{"formula": "Zr2Zn2Sn", "sg": "Fdd2", "xc": "DFT (r2SCAN)", "volume [Å³ per atom]": 19}
{"formula": "Sr2NiPtZn6", "sg": "Fm-3m", "xc": "DFT (r2SCAN)", "volume [Å³ per atom]": 21}